With r2SCAN, we obtain for SrGe₄O₉ (P321) (T/K = 600) an a-axis lattice thermal conductivity of 0.98 W/(m·K), a b-direction phonon thermal conductivity kph of 0.98 W/(m·K) and a c-axis phonon thermal conductivity kph of 2.3 W/(m·K).
With HSE06, we obtain for Ag₂AuAsSe₄ (I-4) (remark: doubtful) a calculated electronic band gap of 0.21 eV.